DFT results

Task: estimate the DFT-r2SCAN result for LaLuO3 (P-6m2, #187).
Answer: enthalpy of formation -3.49 eV/atom

Q: What does DFT-r2SCAN give for Zn2AuInS4 (I-42m, #121)?
A: The enthalpy of formation is -0.67 eV/atom.

Q: What does revTPSS give for Al5P3Sb2 (R3m, #160) (remark: doubtful: it includes the strain energy of another functional's geometry)?
A: The enthalpy of formation is -0.31 eV/atom.

Q: What does optPBE-vdW give for C4H4AlI3N2 (P-1) (remark: doubtful: it includes the strain energy of another functional's geometry)?
A: The enthalpy of formation is -0.34 eV/atom.